Simulation summary

| crystal | space group | lab value | functional | constant-volume heat capacity (Cv, 50 K) [J/(mol K)] | constant-volume heat capacity (Cv, 100 K) [J/(mol K)] | constant-volume heat capacity (Cv, 200 K) [J/(mol K)] | constant-volume heat capacity (Cv, 298 K) [J/(mol K)] | constant-volume heat capacity (Cv, 600 K) [J/(mol K)] | constant-volume heat capacity (Cv, 1000 K) [J/(mol K)] |
|---|---|---|---|---|---|---|---|---|---|
| Fe<sub>2</sub>BaP<sub>2</sub> | I4/mmm | - | r2SCAN meta-GGA | 30.5 | 66.0 | 101.5 | 113.0 | 121.5 | 123.5 |
| aluminum monotelluride (AlTe) | C2/m | - | r2SCAN+rVV10 | 17.6 | 29.8 | 41.8 | 45.8 | 48.8 | 49.4 |
| Pb3P4O13 | P-1 | - | r2SCAN meta-GGA | 98 | 176 | 274 | 338 | 434 | 472 |
| Ga<sub>2</sub>SiO<sub>4</sub>F<sub>2</sub> | Pnma | - | r2SCAN meta-GGA | 13.5 | 52.2 | 117.9 | 156.6 | 201.6 | 215.1 |
| antifluorite Li2Se | Fm-3m | heat capacity = 71.47 J/(mol K) (298.15 K) | r2SCAN meta-GGA | 12.0 | 31.5 | 56.1 | 65.1 | 72.3 | 73.8 |
| Cr<sub>2</sub>ScRbO<sub>8</sub> | C2/m | - | r2SCAN meta-GGA | 62 | 115 | 182 | 220 | 269 | 287 |
| AgLaBaSe<sub>2</sub>S | Cmcm | - | r2SCAN+rVV10 | 66.6 | 112.8 | 138.0 | 144.0 | 148.2 | 149.4 |
| zirconium hydrogen phosphate (Zr(HPO4)2) | I4<sub>1</sub>cd | - | r2SCAN meta-GGA | 39 | 84 | 151 | 194 | 261 | 290 |
| copper hydrogen phosphate (CuHPO4) | R-3 | - | r2SCAN meta-GGA | 16.1 | 42.7 | 80.5 | 105.0 | 142.1 | 157.5 |
| PbCs<sub>4</sub>Cl<sub>6</sub> | R-3c | - | r2SCAN+rVV10 | 163 | 233 | 263 | 268 | 273 | 274 |
| potassium dihydrogen phosphate (KH2PO4) | Fdd2 | KH2PO4 (I-42d): heat capacity = 120 J/(mol K) (single crystal) | r2SCAN meta-GGA | 26.4 | 54.4 | 87.2 | 108.8 | 151.2 | 174.4 |
| gamma-zinc phosphate (Zn3(PO4)2) | - | Zn3(PO4)2 (phase not stated): heat capacity = 234.1 J/(mol K) (298 K) | r2SCAN meta-GGA | 43 | 101 | 176 | 221 | 285 | 308 |
| ZnCdMg<sub>6</sub>O<sub>8</sub> | P4/mmm | - | r2SCAN meta-GGA | 22 | 104 | 246 | 314 | 374 | 390 |
| AlB<sub>12</sub>C<sub>2</sub> | Cm | - | r2SCAN meta-GGA | 3 | 20 | 92 | 168 | 294 | 342 |
| Rh<sub>3</sub>GdC | Pm-3m | - | r2SCAN meta-GGA | 39.0 | 78.0 | 104.0 | 113.5 | 121.5 | 123.5 |
| Egyptian blue (CaCuSi4O10) | P4/ncc | - | r2SCAN meta-GGA | 38 | 101 | 197 | 258 | 342 | 376 |